Formula	Space group	Functional	Result
InBSb2	P3m1	PBEsol	unit cell volume (Z = 2) 192.0 Å³
WCrPN	P3m1	PET-OMat-S (machine-learned potential)	unit cell volume 90.91 Å³; number of formula units Z 2
VLiCs2O4	Cmc2_1, #36	r2SCAN	unit cell volume 605.4 Å³; number of atoms in the cell 32; volume per atom 18.92 Å³
NpTl2RbBr6	P2_1/c, #14	r2SCAN+U	unit cell volume 778.4 Å³; number of atoms in the cell 20
In2Mg3Cl8	P6_3/mmc, #194	r2SCAN+rVV10	unit cell volume (26 atoms) 687.4 Å³
AlYSi2	P-3m1, #164	r2SCAN	unit cell volume 157.1 Å³; number of atoms in the cell 8
ordered PbSe0.25S0.75	Cmmm, #65	SevenNet-0 (machine-learned potential)	unit cell volume 445.5 Å³; number of atoms in the cell 16; volume per atom 27.85 Å³
rock-salt NaF	Fm-3m	PET-OMat-S (machine-learned potential)	unit cell volume (8 atoms) 103.5 Å³